Calculated properties

Rb₃Dy₃ZrS₈ (R-3m, No. 166) by r2SCAN+rVV10 → valence-band hole effective mass within the ab plane 0.59 m0, effective hole mass along the crystallographic c axis 11 m0
C₆H₁₁BrN₂O (P-1, No. 2) by r2SCAN+rVV10 → elastic tensor component C11 19.3 GPa, elastic tensor component C12 8.4 GPa, elastic tensor component C13 7.0 GPa, elastic tensor component C22 28.5 GPa, elastic tensor component C23 11.7 GPa, elastic tensor component C33 25.6 GPa
AgInSeS (Cc, No. 9) by HSE06+SOC → thermopower S (undoped, T = 900 K) -499 μV/K
HfNb2B4 (Immm) by r2SCAN → unit cell dimension a 3.162 angstrom, unit cell dimension b 3.358 angstrom, cell length c 14.18 angstrom, density 8.993 g cm⁻³, mean NN distance 2.095 angstrom, separation of the closest pair of atoms 1.837 angstrom